{"compound": "olivine-type Mg2Se4Si", "method": "r2SCAN meta-GGA", "orientationally averaged static dielectric constant ε(0)": 10.1, "mean polar optical phonon energy [meV]": 37, "average phonon energy [meV]": 24}